ZnNi2O4 in I4_1/a
functional: r²SCAN+U
300 K effective density of valence-band states NV: 6.3e+19 cm^-3
energy offset ΔE to the next same-spin valence band: 0.00 eV
separation of the valence-band edges of the two spin channels: 1.07 eV